Computed values

| Compound | Space group | lab value | Functional | Remark | Result |
|---|---|---|---|---|---|
| radium cadmium niobium oxide (Ra3CdNb2O9) | P-3m1 | - | r²SCAN | - | energy above hull 0.0 meV/atom; cohesive energy 5.83 eV/atom; density 8.23 g/cm³; formation energy with spin-orbit coupling -2.897 eV/atom |
| NaFePO4F | Pbcn | - | r2SCAN+U | - | energy above hull 48 meV/atom; density 3.13 g/cm³ |
| thallium bismuth sulfide (Tl5BiS4) | C2/m | - | r2SCAN+rVV10 | - | energy above hull 22 meV/atom; cohesive energy 3.10 eV/atom; density 7.93 g/cm³; formation energy with spin-orbit coupling -0.346 eV/atom |
| bismuth magnesium hafnium oxide (Bi2MgHfO6) | R3 | - | r²SCAN | - | energy above hull 39 meV/atom; cohesive energy 5.31 eV/atom; density 8.78 g/cm³; formation energy with spin-orbit coupling -2.244 eV/atom |
| Sr3UO14Te4 | C2/c | - | r²SCAN | - | energy above hull 0.0 meV/atom; cohesive energy 4.93 eV/atom; density 5.30 g/cm³; formation energy with spin-orbit coupling -2.215 eV/atom |
| RhGeF6 | P-1 | - | r²SCAN | - | energy above hull 26 meV/atom; cohesive energy 3.98 eV/atom; density 4.89 g/cm³ |
| AgYCs2At6 | Fm-3m | - | r2SCAN+rVV10 | - | energy above hull 34 meV/atom; density 6.17 g/cm³; formation energy with spin-orbit coupling -1.076 eV/atom |
| C12H9O3PSe | R3c | - | r2SCAN+rVV10 | - | energy above hull 379 meV/atom; cohesive energy 5.03 eV/atom; density 1.79 g/cm³ |
| LiEuS2O8 | P-4n2 | - | r²SCAN | - | energy above hull 128 meV/atom; cohesive energy 4.66 eV/atom; density 3.29 g/cm³ |
| InAl2P3 | Cc | - | r²SCAN | - | energy above hull 3 meV/atom; cohesive energy 3.91 eV/atom; density 3.28 g/cm³ |
| CoSbP2O8 | P-1 | - | r2SCAN+U | - | energy above hull 55 meV/atom; density 4.14 g/cm³; formation energy with spin-orbit coupling -2.046 eV/atom |
| Ac2NpN2Te2 | C2/m | - | r2SCAN+rVV10 | - | energy above hull 0.0 meV/atom; cohesive energy 5.72 eV/atom; density 8.77 g/cm³; formation energy with spin-orbit coupling -1.821 eV/atom |
| Cs2GeF6 | Fm-3m | density 4.1 g/cm³ (I1_1) | r²SCAN | - | energy above hull 0.0 meV/atom; cohesive energy 4.19 eV/atom; density 4.15 g/cm³ |
| Li2BaGeTeSe3 | Cm | - | r2SCAN+rVV10 | - | energy above hull 15 meV/atom; cohesive energy 3.76 eV/atom; density 4.54 g/cm³; formation energy with spin-orbit coupling -1.245 eV/atom |
| sodium zinc sulfide (Na14Zn2S9) | P-3 | - | r²SCAN | - | energy above hull 20 meV/atom; cohesive energy 3.02 eV/atom; density 2.14 g/cm³ |
| Engel's salt (KMgH9C2O10) | - | - | r²SCAN | - | energy above hull 1 meV/atom; cohesive energy 4.37 eV/atom; density 2.04 g/cm³ |
| V4O3F9 | P1 | - | r2SCAN+U | - | energy above hull 1 meV/atom; density 3.51 g/cm³ |
| sodium silver yttrium fluoride (NaAg2YF6) | C2/m | - | r²SCAN | - | energy above hull 79 meV/atom; cohesive energy 4.41 eV/atom; density 4.91 g/cm³ |
| CsCmNb2O7 | Pmc21 | - | r²SCAN | - | energy above hull 14 meV/atom; cohesive energy 6.42 eV/atom; density 6.70 g/cm³; net moment 0.00 μB per formula unit; formation energy with spin-orbit coupling -3.034 eV/atom |
| Ba2HoInS5 | Cmc21 | - | r2SCAN+rVV10 | 4f levels left out | energy above hull 5 meV/atom; density 5.00 g/cm³ |
| sodium copper aluminum selenide (NaCuAl2Se4) | I-42m | - | r²SCAN | - | energy above hull 77 meV/atom; cohesive energy 3.70 eV/atom; density 3.98 g/cm³ |
| cesium rubidium ruthenium fluoride (Cs2RbRuF6) | Fm-3m | - | r²SCAN | - | energy above hull 0.0 meV/atom; cohesive energy 4.00 eV/atom; density 4.69 g/cm³ |
| lead copper bromide (Pb2CuBr5) | C2/c | - | r2SCAN+rVV10 | - | energy above hull 123 meV/atom; cohesive energy 2.97 eV/atom; density 4.98 g/cm³; formation energy with spin-orbit coupling -0.690 eV/atom |
| La2CdGeO6 | R-3 | - | r²SCAN | - | energy above hull 52 meV/atom; cohesive energy 5.68 eV/atom; density 7.12 g/cm³ |